Simulation summary

compound & space group & theory & net moment [μB per atom] \\
\hline
CaLa6Mg2 & C2/m & DFT (r2SCAN) & 0.0 \\